Crystal	Space group	Functional	Remark	E_form [eV per atom]	experimental value
Rh2In3	P-3m1	r²SCAN	-	-0.46	-
Ag2ScF5	Pnma	r²SCAN	-	-2.72	-
KNI	P21/c	r²SCAN+rVV10	-	-1.10	-
PbCd2S3	C2/c	PET-OMAD-S (machine-learned potential)	-	-0.54	-
ZnAl2B2ON4	P21	r²SCAN	-	-1.38	-
AcCrO3	Pm-3m	r²SCAN+U	-	-3.20	-
Ir2TiAl	I4/mmm	r²SCAN	-	-1.01	-
Ac2CuO4	I4/mmm	r²SCAN+U	-	-2.90	-
Ba4Ga4SnSe12	P-421c	HSE06	-	-1.35	-
MnSbO4	Cm	r²SCAN+U	-	-1.73	-
pyrochlore neodymium zirconate	-	GGA-PBEsol	-	-3.50	formation enthalpy = -967.24 kcal/mol (298 K)
Fe2AlB2	Cmmm	LDA	doubtful: it includes the strain energy of another functional's geometry	-0.49	-
fluorite-type strontium chloride	Fm-3m	r²SCAN	-	-2.85	formation enthalpy = -828.9 kJ/mol (cubic, 298 K)
Bi2RhS4Cl	C2/m	r²SCAN+rVV10	-	-0.62	-
La2Ni4PdSi3	P-4m2	r²SCAN	-	-0.67	-
Ca4SiO2	P2/m	r²SCAN	-	-2.04	-
Ca3Sn2PbTe6	C2/m	PET-OMat-S (machine-learned potential)	-	-0.99	-
AgScS2	R3m	r²SCAN	-	-1.39	-
Ru5CuGa4	P4/mmm	GAM	doubtful: it includes the strain energy of another functional's geometry	-0.38	-
AgSbS2	P21/m	r²SCAN+rVV10	-	-0.21	AgSbS2 (phase not stated): formation enthalpy = -103 kJ/mol (298 K, EMF)
Ru3Pd	P-3m1	r²SCAN	-	0.01	-
CuSc2Te2F4	P4mm	r²SCAN+rVV10	-	-2.77	-
Ba2SnTeS5	Cmc21	r²SCAN+rVV10	-	-1.26	-
K2TlYF6	R3	r²SCAN	-	-3.33	-
MgLaNi2P2	P-3m1	LAK	doubtful: it includes the strain energy of another functional's geometry	-0.87	-
SnSi3C	R3m	HSE06	doubtful: it includes the strain energy of another functional's geometry	0.50	-
Cu2OSe	I-42d	LDA	doubtful: it includes the strain energy of another functional's geometry	-0.38	-
NbV2Ru	Fm-3m	r²SCAN	-	-0.25	-
La2PtCuC	P4/mmm	GGA-PBEsol	-	-0.31	-
Mg2AuInSe4	Cm	optB88-vdW	doubtful: it includes the strain energy of another functional's geometry	-0.78	-
Sr6MgZn5	Cmmm	r²SCAN	-	-0.13	-
RbCs2Cu3P2	R-3m	r²SCAN	-	-0.36	-